{"compound": "tantalum germanide TaGe2", "space_group": "Fddd", "method": "PET-OMat-S (machine-learned potential)", "lowest optical phonon at the zone centre (negative if imaginary) [cm⁻¹]": 90.51}
{"compound": "V2WCr2", "space_group": "Cmcm", "method": "r²SCAN", "energy of formation [eV per atom]": 0.0}
{"compound": "Gd2V2O7", "space_group": "P-1", "method": "r²SCAN+U", "remark": "has imaginary modes; without LO-TO splitting", "top optical phonon [cm⁻¹]": 879}
{"compound": "Sc3IrO6", "space_group": "R-3", "system": "electrons", "method": "HSE06 with spin–orbit coupling", "Seebeck coefficient at 300 K (doping 1e+18 per cm³) [μV/K]": -746, "Seebeck coefficient at 300 K (doping 1e+19 per cm³) [μV/K]": -547, "Seebeck coefficient at 300 K (doping 1e+20 per cm³) [μV/K]": -350, "Seebeck coefficient at 300 K (doping 1e+21 per cm³) [μV/K]": -158}
{"compound": "strontium copper arsenide SrCu4As3", "space_group": "P4/mmm", "method": "r²SCAN", "absorption of a small sphere in water (400 to 700 nm) [μm²/μm³]": 14, "absorption of a small sphere in water (700 to 1350 nm) [μm²/μm³]": 9.6}
{"compound": "LiAcSbH", "space_group": "P3m1", "system": "neutral Sb vacancy, 32-atom cell", "method": "HSE06", "remark": "doubtful", "net spin moment of the cell [μB]": 0.500, "largest spin moment on one atom [μB]": 0.020}
{"compound": "a-Si39C31H30 (mass density 1.987 g cm⁻³)", "method": "r²SCAN+rVV10", "remark": "a learned potential made the glass", "Young's modulus [GPa]": 106, "mean bond length [Å]": 1.916, "formation energy [eV/atom]": 0.0780, "pressure [GPa]": -2.7}
{"compound": "Cu2MgSe4Si", "space_group": "I-42m", "method": "r²SCAN", "remark": "signs depend on the cell's orientation", "Pockels coefficient (r41) [pm/V]": 1.54, "Pockels coefficient (r63) [pm/V]": 1.16}
{"compound": "Ba2IO6Tl", "space_group": "R-3", "method": "HSE06", "theoretical band gap [eV]": 3.1}
{"compound": "orthorhombic BeN2Si", "space_group": "Pna21", "system": "C replacing N, Wyckoff position 4a (0.08, 0.62, 0.37)", "method": "r²SCAN with HSE06 band edges", "emission width at 300 K (electron capture at charge 0) [eV]": 0.70}
{"compound": "NiNp3O10", "space_group": "P-1", "method": "r²SCAN+U", "energy above hull [meV/atom]": 0.0, "density [g/cm³]": 7.79}
{"compound": "Co3O16P4V", "space_group": "Pm", "method": "r²SCAN+U", "shear modulus [GPa]": 53.8, "Young's modulus [GPa]": 127, "Poisson ratio": 0.18, "density [g/cm³]": 3.75, "hydrostatic bulk modulus [GPa]": 65.8, "universal anisotropy index": 0.32}
{"compound": "copper zinc tungsten arsenide CuZn2WAs4", "space_group": "I-42m", "method": "HSE06", "density of states within about 0.2 eV of the Fermi level [states/eV per atom]": 0.426}
{"compound": "PRu2SiSr(100) slab", "space_group": "I4mm", "system": "8.2 Å slab", "method": "BEEF-vdW", "remark": "doubtful: it includes the strain energy of another functional's geometry", "surface energy [J/m²]": 1.7}
{"compound": "neltnerite (CaMn6O12Si)", "method": "r²SCAN+U", "elastic constant (C11) [GPa]": 277, "elastic constant (C12) [GPa]": 130, "elastic constant (C13) [GPa]": 127, "elastic constant (C33) [GPa]": 307, "elastic constant (C44) [GPa]": 65.4, "elastic constant (C66) [GPa]": 36.7}
{"compound": "Ir-Rh-Ni-Al compound IrRhNi2Al4", "space_group": "R-3m", "method": "rSCAN", "density of states within about 0.2 eV of the Fermi level [states/eV per atom]": 0.545}
{"compound": "Ti3S3Se2Te", "space_group": "R3", "system": "at 1 GPa", "method": "SOGGA11", "density of states within about 0.2 eV of the Fermi level [states/eV per atom]": 0.317}
{"compound": "barium copper antimonide BaCu2Sb2", "space_group": "I4/mmm", "system": "(101) face, half a layer of Ba termination above Cu, Sb and Cu", "method": "r²SCAN", "tensile surface stress averaged over directions [N/m]": 1.5}
{"compound": "Cl5Sb", "space_group": "P63/mmc", "method": "r²SCAN+rVV10", "energy above hull [meV/atom]": 30, "cohesive energy [eV/atom]": 2.44, "density [g/cm³]": 2.70, "formation energy with spin-orbit coupling [eV/atom]": -0.873}
{"compound": "Hf-Cr-Al compound HfCrAl5", "space_group": "P4/mmm", "method": "r²SCAN with spin–orbit coupling", "spin magnetisation [T]": 0.26}
{"compound": "lanthanum scandium copper arsenide LaScCu2As4", "space_group": "P4mm", "method": "r²SCAN", "absorption of a small sphere in water (400 to 700 nm) [μm²/μm³]": 14, "absorption of a small sphere in water (700 to 1350 nm) [μm²/μm³]": 6.2}
{"compound": "zirconium bismuth nitride Zr3BiN", "space_group": "Cmcm", "system": "neutral vacant N site, nitrogen chemical potential at its upper limit", "method": "r²SCAN", "defect formation energy [eV]": 3.9}
{"compound": "F6Mn4O", "space_group": "P42/nmc", "method": "r²SCAN+U", "rms displacement at 298 K (Mn, c) [Å]": 0.086, "rms displacement at 298 K (Mn, perpendicular to c) [Å]": 0.088, "rms displacement at 298 K (O, c) [Å]": 0.089, "rms displacement at 298 K (O, perpendicular to c) [Å]": 0.081, "rms displacement at 298 K (F, c) [Å]": 0.104, "rms displacement at 298 K (F, perpendicular to c) [Å]": 0.111}
{"compound": "Mg-In compound Mg3In", "space_group": "Pmmm", "method": "r²SCAN", "unscreened plasma energy of free electrons [eV]": 7.79, "least unscreened plasma energy over polarisations [eV]": 7.32, "lowest plasmon [eV]": 11.27, "plasmonic quality −ε1/ε2 at 633 nm": 1.8, "sunlight absorbed by an opaque piece [%]": 14, "daylight through a 10 nm film [%]": 17}